{"compound": "intermetallic Pd8Sn2Bi", "space_group": "C2/m", "method": "HSE06", "mean density of states in a window of roughly ±0.4 eV centred on E_F [states/eV per atom]": 0.333}
{"compound": "intermetallic HfZr2", "space_group": "P-62m", "method": "HSE06", "mean density of states in a window of roughly ±0.4 eV centred on E_F [states/eV per atom]": 0.683}
{"compound": "intermetallic Ta2V3Cu", "space_group": "R-3m", "method": "HSE06", "mean density of states in a window of roughly ±0.4 eV centred on E_F [states/eV per atom]": 0.802}
{"compound": "tantalum niobium tungsten sulfide Ta2NbWS8", "space_group": "P-6m2", "system": "V_S^{0} defect (site 3 of 4), 36-atom simulation cell", "method": "rVV10", "mean density of states in a window of roughly ±0.4 eV centred on E_F [states/eV per atom]": 0.485}
{"compound": "intermetallic TiRh3", "space_group": "R-3m", "method": "revTPSS", "mean density of states in a window of roughly ±0.4 eV centred on E_F [states/eV per atom]": 0.873}
{"compound": "intermetallic Ta4Co3Ir3Al6", "space_group": "Fmm2", "system": "ordered Fmm2 structure with 75% unlike-atom pairs", "method": "r²SCAN", "mean density of states in a window of roughly ±0.4 eV centred on E_F [states/eV per atom]": 0.608, "spin polarization around the Fermi energy [%]": -8.67, "maximum local spin moment [Bohr magnetons]": 1.746}
{"compound": "intermetallic ZrAuPb", "space_group": "P-6m2", "system": "lattice parameters set to ZrAuGa values", "method": "GGA-PBEsol", "mean density of states in a window of roughly ±0.4 eV centred on E_F [states/eV per atom]": 0.531, "highest phonon frequency at q = 0 for the cell used in the calculation [1/cm]": 236.3}
{"compound": "In6NPSb4", "space_group": "Pmm2", "system": "neutral In vacancy (next to 1 N), 24-atom cell", "method": "r2SCAN+SOC", "mean density of states in a window of roughly ±0.4 eV centred on E_F [states/eV per atom]": 0.351}
{"compound": "intermetallic Ir2ZnGa", "space_group": "P4/mmm", "system": "Ga_Zn^{0} defect, 32-atom simulation cell", "method": "HSE06", "mean density of states in a window of roughly ±0.4 eV centred on E_F [states/eV per atom]": 0.179}
{"compound": "MoNiAl10", "space_group": "R-3", "system": "Pd substituting for Ni, 1 in 4", "method": "SOGGA", "mean density of states in a window of roughly ±0.4 eV centred on E_F [states/eV per atom]": 0.500}
{"compound": "GeSi4C4Sn", "space_group": "Cm", "system": "neutral C vacancy (4-fold site), 30-atom cell", "method": "HSE06", "mean density of states in a window of roughly ±0.4 eV centred on E_F [states/eV per atom]": 0.105}
{"compound": "intermetallic MnRu2Ga", "space_group": "R-3m", "method": "r²SCAN", "mean density of states in a window of roughly ±0.4 eV centred on E_F [states/eV per atom]": 0.529, "maximum local spin moment [Bohr magnetons]": 3.080}
{"compound": "intermetallic Y2Au3Ga4Al", "space_group": "C222", "system": "Zn_Ga defect (site 3 of 3), substituted fraction x = 1/12", "method": "r²SCAN", "mean density of states in a window of roughly ±0.4 eV centred on E_F [states/eV per atom]": 0.357}
{"compound": "TiHfS2Se2", "space_group": "P2/m", "method": "r2SCAN+D3(BJ)", "mean density of states in a window of roughly ±0.4 eV centred on E_F [states/eV per atom]": 0.124}
{"compound": "intermetallic Ni2Pd4Cu3Sn3", "space_group": "P3m1", "method": "r²SCAN", "mean density of states in a window of roughly ±0.4 eV centred on E_F [states/eV per atom]": 0.461}
{"compound": "intermetallic YRh2Pt", "space_group": "C2/m", "system": "V_Pt^{0} defect (site 2 of 2), 36-atom simulation cell", "method": "rev-vdW-DF2", "mean density of states in a window of roughly ±0.4 eV centred on E_F [states/eV per atom]": 0.761}
{"compound": "intermetallic Ag3PtCu2Al2", "space_group": "Fmmm", "method": "HSE06", "mean density of states in a window of roughly ±0.4 eV centred on E_F [states/eV per atom]": 0.266, "highest phonon frequency at q = 0 for the cell used in the calculation [1/cm]": 262.3}
{"compound": "yttrium scandium nitride YSc2N", "space_group": "R-3m", "system": "V_Sc^{0} defect, 36-atom simulation cell", "method": "HSE12s", "mean density of states in a window of roughly ±0.4 eV centred on E_F [states/eV per atom]": 0.834}
{"compound": "intermetallic Pu3Cd", "space_group": "P4mm", "method": "HSE12s", "mean density of states in a window of roughly ±0.4 eV centred on E_F [states/eV per atom]": 0.668, "maximum local spin moment [Bohr magnetons]": 4.414}
{"compound": "TiMnGa2", "space_group": "P4/mmm", "method": "GGA-PBEsol", "mean density of states in a window of roughly ±0.4 eV centred on E_F [states/eV per atom]": 0.662, "spin polarization around the Fermi energy [%]": -4.30, "highest phonon frequency at q = 0 for the cell used in the calculation [1/cm]": 309.6, "maximum local spin moment [Bohr magnetons]": 2.458}
{"compound": "intermetallic HfZr3Pd2", "space_group": "P4mm", "method": "r2SCAN+SOC", "mean density of states in a window of roughly ±0.4 eV centred on E_F [states/eV per atom]": 0.669}
{"compound": "D03 GaFe3", "method": "r2SCAN-L", "remark": "doubtful: the average over energy may be far from the value at the Fermi level itself, and can even change the other way", "mean density of states in a window of roughly ±0.4 eV centred on E_F [states/eV per atom]": 0.881}
{"compound": "intermetallic BaZnGa", "space_group": "P63/mmc", "system": "Ca_Ba defect, substituted fraction x = 1/8", "method": "GGA-PBEsol", "mean density of states in a window of roughly ±0.4 eV centred on E_F [states/eV per atom]": 0.836}
{"compound": "A15 Nb3Ge", "space_group": "Pm-3n", "system": "Sc substituting for Nb, 16.7% Sc", "method": "LDA", "mean density of states in a window of roughly ±0.4 eV centred on E_F [states/eV per atom]": 1.134}
{"compound": "MgCdCu3Al", "space_group": "P63mc", "method": "HSE06", "mean density of states in a window of roughly ±0.4 eV centred on E_F [states/eV per atom]": 0.161}
{"compound": "Fe3Pd2", "space_group": "I4/mmm", "method": "r²SCAN", "mean density of states in a window of roughly ±0.4 eV centred on E_F [states/eV per atom]": 0.634, "spin polarization around the Fermi energy [%]": -61.51, "highest phonon frequency at q = 0 for the cell used in the calculation [1/cm]": 286.5, "maximum local spin moment [Bohr magnetons]": 3.164}
{"compound": "Y10BC", "space_group": "C2/m", "method": "HSE06", "mean density of states in a window of roughly ±0.4 eV centred on E_F [states/eV per atom]": 1.042}
{"compound": "tantalum tungsten molybdenum sulfide TaWMo2S8", "space_group": "P3m1", "system": "biaxially strained by +1.5% in the (0001) plane", "method": "GFN1-xTB (tight binding)", "remark": "doubtful: it relaxed to a cell whose proportions differ from the given one's by over 8%", "mean density of states in a window of roughly ±0.4 eV centred on E_F [states/eV per atom]": 0.237, "total energy per atom referenced to zero strain [meV/atom]": 4.958, "mean biaxial stress (tension positive) [GPa]": 2.901}
{"compound": "intermetallic NbRu2Al", "space_group": "Fm-3m", "method": "mBEEF", "mean density of states in a window of roughly ±0.4 eV centred on E_F [states/eV per atom]": 0.063}
{"compound": "intermetallic HfZr3Au4Al4", "space_group": "Imm2", "method": "r²SCAN", "remark": "doubtful: the cells may differ in a second way, such as a distortion that only some of them made, so their differences needn't come from the stated change", "mean density of states in a window of roughly ±0.4 eV centred on E_F [states/eV per atom]": 0.330, "highest phonon frequency at q = 0 for the cell used in the calculation [1/cm]": 362.4}
{"compound": "Ta2MoZnGa", "space_group": "Pmc21", "method": "GGA-PBEsol", "mean density of states in a window of roughly ±0.4 eV centred on E_F [states/eV per atom]": 0.370}
{"compound": "Pt2SSe2Te", "space_group": "Cm", "system": "P substituting for S (site 1 of 2), 1 in 6", "method": "HSE06+D3(BJ)", "mean density of states in a window of roughly ±0.4 eV centred on E_F [states/eV per atom]": 0.122}